Simulation summary

r2SCAN meta-GGA run on BaSrSiO₄ (#19) finished: C_V at 50 K = 31.5 J/(mol K), C_V at 100 K = 71.4 J/(mol K), C_V at 200 K = 110.6 J/(mol K), C_V at 298 K = 132.3 J/(mol K), C_V at 600 K = 159.6 J/(mol K), C_V at 1000 K = 168.7 J/(mol K)